The N_O defect in tetragonal barium zirconate (BaZrO₃) (I4/mcm, No. 140) (4a site at (0, 0, 0.25)) was studied in r2SCAN with HSE06 band edges, where its (+3/+2) charge transition level above the VBM equals 1.26 eV, its (+3/+2) charge transition level below the CBM equals 3.44 eV, its (0/-1) charge transition level above the VBM equals 1.90 eV and its (0/-1) charge transition level below the CBM equals 2.80 eV.